Simulation summary

- Ta3Ni (P4/mmm): PBEsol+DMFT electronic specific-heat coefficient γ 8.752 mJ/(mol K²)
- Mo3Zn3C (Fd-3m): DFT (r2SCAN) energy above the ground-state hull 0.0 meV atom⁻¹, atomisation energy per atom 4.25 eV atom⁻¹, DOS at the Fermi level 0.12 per eV per atom, bare Sommerfeld coefficient 1.96 mJ/(mol K²), theoretical density 9.10 g/cc
- Ca6In5Al (Cmmm): DFT (r2SCAN) energy above the ground-state hull 29 meV atom⁻¹, atomisation energy per atom 2.85 eV atom⁻¹, DOS at the Fermi level 0.42 per eV per atom, bare Sommerfeld coefficient 11.9 mJ/(mol K²), theoretical density 4.19 g/cc
- Ti3Cu4 (I4/mmm): PBEsol+DMFT electronic specific-heat coefficient γ 16.030 mJ/(mol K²)
- PdCrSbO6 (P4_2nm): r2SCAN+U constant-volume heat capacity at 50 K 13.5 J/(mol K), constant-volume heat capacity at 100 K 54.0 J/(mol K), constant-volume heat capacity at 200 K 119.7 J/(mol K), constant-volume heat capacity at 298 K 159.3 J/(mol K), constant-volume heat capacity at 600 K 203.4 J/(mol K), constant-volume heat capacity at 1000 K 216.0 J/(mol K)
- NbW (Cmmm): PET-OMAD-S (machine-learned potential) lowest zone-centre optic mode frequency (negative when imaginary) 144.9 cm^-1, average linear thermal expansion coefficient at 300 K 5.972 ppm/K, Gruneisen gamma at 300 K 1.629, heat capacity at constant pressure (300 K) 47.76 J/(mol K), S_298.15 66.94 J/(mol K)
- FeRh2Ir8 (C2/m): DFT (r2SCAN) energy above the ground-state hull 19 meV atom⁻¹, atomisation energy per atom 6.64 eV atom⁻¹, DOS at the Fermi level 0.95 per eV per atom, bare Sommerfeld coefficient 24.8 mJ/(mol K²), theoretical density 19.47 g/cc, E_form (SOC) -0.051 eV atom⁻¹
- ScZr3 (P6_3/mmc): r2SCAN, harmonic edge wavenumber ratio ν_high/ν_low for the first gap in the r2SCAN lattice vibration spectrum (1 in the absence of a gap) 1, E_ZPE (r2SCAN) 27.0 meV atom⁻¹, phonon entropy at 298 K calculated with r2SCAN 142.8 J/(mol K)
- La2PtNiZn4 (Amm2): PBEsol+DMFT electronic specific-heat coefficient γ 8.608 mJ/(mol K²)
- Ag2InSn (P4/mmm): DFT (r2SCAN) energy above the ground-state hull 134 meV atom⁻¹, atomisation energy per atom 2.76 eV atom⁻¹, DOS at the Fermi level 0.32 per eV per atom, bare Sommerfeld coefficient 3.00 mJ/(mol K²), theoretical density 8.85 g/cc, E_form (SOC) 0.093 eV atom⁻¹
- HfNi9Zn2 (P4/mmm): DFT (r2SCAN) energy above the ground-state hull 22 meV atom⁻¹, atomisation energy per atom 4.49 eV atom⁻¹, DOS at the Fermi level 0.60 per eV per atom, bare Sommerfeld coefficient 16.9 mJ/(mol K²), theoretical density 10.03 g/cc, E_form (SOC) -0.231 eV atom⁻¹
- L12 Ni3Ge (Pm-3m): r2SCAN+DMFT at 600 K with a fixed double counting magnetic-ion contribution to the states at the poorer edge of the DMFT gap (0 if there is no gap or a wide band sets it) 0.00 %, electronic heat capacity coefficient by DMFT 7.72 mJ/(mol K²)